Computed values

## Ag2Li3 in P4/mmm, No. 123
PBEsol results
cell volume (Z = 2): 158.5 Å³

## Sn7Ge5Si2 in Cm, No. 8
r²SCAN results
cell volume (Z = 2): 788.7 Å³
volume per atom: 28.17 Å³

## Cd5Se4Te in I-4m2
PBE results
cell volume (20 atoms): 620.7 Å³

## Zn2BN2Cl in C2/c, No. 15
optB88-vdW results
cell volume: 339.9 Å³
number of formula units Z: 4
volume per atom: 14.16 Å³

## VMnGe in P-62m
r²SCAN results
cell volume (Z = 3): 129.7 Å³

## ZnAg2SiTe4 in I-4, No. 82
PBEsol results
cell volume (16 atoms): 460.7 Å³

## K3(B12H12)Br in R-3m
r²SCAN results
cell volume (hexagonal axes): 954.2 Å³
number of atoms in the cell: 84

## Ni5S in C2/m, No. 12
r²SCAN results
cell volume: 127.9 Å³
number of formula units Z: 2

## AlInCO in P3m1, No. 156
PBEsol results
cell volume (Z = 1): 54.69 Å³

## MgY3N in Pm-3m, No. 221
r²SCAN results
cell volume (5 atoms): 116.2 Å³

## ordered GaP0.75As0.25 in Pmm2, No. 25
PET-MAD-S 1.6 (machine-learned potential) results
cell volume (8 atoms): 166.7 Å³

## Al2GaScP4 in Pm, No. 6
PET-OMat-S+D3(BJ) (machine-learned potential) results
cell volume (16 atoms): 342.4 Å³

## V5Sc in Cmmm, No. 65
PET-OMAD-S (machine-learned potential) results
cell volume (12 atoms): 170.9 Å³

## WS2O in P6/mmm, No. 191
PET-MAD-S 1.6 (machine-learned potential) results
cell volume (Z = 3): 267.6 Å³

## Ti2SrBaO6 in P4/mmm, No. 123
PET-OMat-S (machine-learned potential) results
cell volume: 126.9 Å³
number of atoms in the cell: 10

## MnC6H2O4N2·2H2O in P-1
r2SCAN+rVV10 results
cell volume: 196.8 Å³
number of formula units Z: 1

## GaPdW4S8 in F-43m, No. 216
GFN1-xTB (tight binding) results
cell volume: 1069 Å³
number of formula units Z: 4
volume per atom: 19.08 Å³

## UInMn2O6 in R3, No. 146
r2SCAN+U results
cell volume (hexagonal axes): 386.4 Å³
number of atoms in the cell: 30
volume per atom: 12.88 Å³

## GaSc2InN4 in I-4m2, No. 119
MACE-MPA-0 (machine-learned potential) results
cell volume: 183.4 Å³
number of atoms in the cell: 16

## LaCu4 in I4/mmm
PET-OMat-S (machine-learned potential) results
cell volume: 170.1 Å³
number of formula units Z: 2

## monoclinic MoO2 in P21/c, No. 14
LDA results
cell volume: 127.4 Å³
number of atoms in the cell: 12

## Al2Zn2O5 in I212121, No. 24
r²SCAN results
cell volume (Z = 16): 1368 Å³

## SnKSb in P63mc, No. 186
LDA results
cell volume: 203.5 Å³
number of atoms in the cell: 6
volume per atom: 33.92 Å³

## NiS2 in P-3m1
r²SCAN results
cell volume (3 atoms): 54.39 Å³